Computed values

Co2IrTi (space group P4/mmm, No. 123), Zr(Ti) defect, 1 of 8 replaced / r²SCAN / substitution energy 0.5 eV